[sX-LDA] Cd1 Hg1 S4 Zn2 (I-4): computed direct gap E_g,dir = 1.778 eV
[r²SCAN+rVV10 with HSE06 band edges] Ti2O(01-11)/RuAs2(010) Schottky contact (remark: this method failed a lab check: a barrier's change between two metals on one substrate): barrier height Φ_Bn = 0.02 eV, barrier height Φ_Bp = 0.98 eV
[r²SCAN] Nb0.5Cr0.5Si2 (P6222), random alloy: ⟨d_NN(Nb–Si)⟩ = 2.65 angstrom, ⟨d_NN(Cr–Si)⟩ = 2.58 angstrom
[r²SCAN] In6 Rh5 (Immm): theoretical density = 10.31 g cm⁻³, ΔE vs. competing phases = 6 meV/atom, atomisation energy per atom = 4.29 eV/atom, DOS(E_F) = 0.39 per eV per atom
[r²SCAN] Ag2 Bi2 K3 Rb1 (Pm): lowest Γ-point phonon frequency excluding acoustic modes (imaginary reported as negative) = 37.61 1/cm
[r²SCAN] Sr2MgCu3As4 (P-4m2): resistivity–mean free path product along the worst axis = 654 ×10⁻¹⁶ Ω m²
[r²SCAN] Heusler Ru2TiGa: modulus of rigidity (G) = 98.6 GPa, Young's modulus = 259 GPa, lateral contraction ratio ν = 0.31, theoretical density = 9.54 g cm⁻³, inverse volume compressibility = 232 GPa, universal anisotropic index = 0.11
[r²SCAN with HSE06 band edges] O9 V2 Zn4 (P2_1), vanadium interstitial (remark: further charges may be stable): ZPL (e⁻ capture at q = +4) = 2.34 eV, lattice relaxation energy for electron capture by the +4 charge state = 0.79 eV, emission peak energy for radiative electron capture in charge state +4 = 1.56 eV
[PBEsol] Rb3SbF6 (R3), +2% biaxial strain in the (0001) plane, other dimensions held (remark: doubtful): hole conductivity effective mass (directional harmonic mean) = 5.814 m_e
[r²SCAN] Li8 O6 Pt1 (R-3), (10-11) facet, terminated by Li over O, from the bulk band edges: E_vac − E_CBM = 1.15 eV
[r²SCAN] Ca1 Mg3 O12 Si4 (C2): vibrational free energy at 50 K = 91 meV/atom, vibrational free energy at 100 K = 90 meV/atom, vibrational free energy at 200 K = 85 meV/atom, vibrational free energy at 298 K = 73 meV/atom, vibrational free energy at 600 K = 8 meV/atom, vibrational free energy at 1000 K = -132 meV/atom
[r²SCAN] Ga1 Na1 O2 (Pbca): enthalpy of formation = -2.05 eV/atom
[r²SCAN+rVV10 with HSE06 band edges] Sr3ScP3 (P21/c), P vacancy, site 4e at 0.38 0.08 0.66: (3+/2+) level relative to the valence band maximum = 0.09 eV, (3+/2+) level's depth below the conduction band minimum = 2.25 eV, (2+/+) level relative to the valence band maximum = 1.12 eV, (2+/+) level's depth below the conduction band minimum = 1.23 eV, (+/0) level relative to the valence band maximum = 2.24 eV, (+/0) level's depth below the conduction band minimum = 0.11 eV
[r²SCAN+rVV10 with HSE06 band edges] Cmc21 Si2N2O(110) on P63mc AlN(11-20): valence band offset (Si2N2O relative to AlN) = -0.845 eV, conduction band offset (Si2N2O relative to AlN) = 0.161 eV
[r²SCAN] MoRu7 (P-6m2), Mo 3d core level, reference: molybdenum, in space group 229: binding energy E_B (E_F = 0) = 227.68 eV, XPS binding energy shift = -0.22 eV, initial-state contribution to the core-level shift = -0.14 eV, final-state screening contribution to the chemical shift = -0.08 eV
[r²SCAN] ZnInON (Pmc21), at 300 K: lattice thermal conductivity κ_L = 28 W/m-K, lattice thermal conductivity without isotope scattering = 28 W/m-K, lattice thermal conductivity κ_L for 100 nm grains = 13 W/m-K, thermal diffusivity of the lattice = 11 mm²/s, isochoric heat capacity Cv = 2.42 MJ/(m³ K), anharmonic phonon line width in % of frequency (heat-capacity-weighted average) = 0.98
[r²SCAN+rVV10] Bi2 Pd2 Sr1 (P2_1/m): density of states at the Fermi level with spin-orbit coupling = 0.44 per eV per atom
[r²SCAN] HfZrNbAu (P4mm): small-sphere absorption in water over the 400–700 nm range = 17 μm²/μm³, small-sphere absorption in water over the 700–1350 nm range = 5.0 μm²/μm³
[r²SCAN+rVV10] Hf2S(0001)/AgAlO2(10-10) stack: d_min (film–substrate) = 2.17 angstrom, dipole-induced potential shift at the interface = 0.44 eV
[HISS] Pb2 Se1 Sn2 Te3 (C2/m), (010) facet, film 4.4 angstroms in thickness: E_vac − E_CBM = 3.51 eV
[r²SCAN+rVV10] Bi1 K2 Sc1 Se4 (P2/m): bismuth electric field gradient (V_zz) = 4.10 ×10²¹ V/m², asymmetry parameter of the electric field gradient at Bi = 0.65, magnitude of C_Q(Bi) = 41.8 MHz, highest nuclear quadrupole resonance frequency of bismuth = 6.73 MHz, scandium electric field gradient (V_zz) = 0.69 ×10²¹ V/m², asymmetry parameter of the electric field gradient at Sc = 0.49
[r²SCAN] Al9 Fe1 Sr1 (P6_3/mmc): unscreened Drude plasma frequency ħω_p = 3.94 eV, minimum unscreened plasma energy over polarizations = 3.84 eV, ħω of the lowest plasmon = 14.83 eV, localized surface plasmon resonance quality factor −ε_1/ε_2 at 633 nm = 0.14, absorptance averaged over the solar spectrum in the opaque limit = 36 %, visible light transmittance of a 10 nm film = 14 %
[r²SCAN+rVV10] La2YBi2 (P4/mbm): La 5d projected DOS at the Fermi level (states/eV per La atom) = 0.79, La 4f projected DOS at the Fermi level (states/eV per La atom) = 0.063, Y 4d projected DOS at the Fermi level (states/eV per Y atom) = 1.08, Bi 6s projected DOS at the Fermi level (states/eV per Bi atom) = 0.005, Bi 6p projected DOS at the Fermi level (states/eV per Bi atom) = 0.058
[r²SCAN] Co1 Pt1 Sc2 (P4/mmm): B_0 = 126 GPa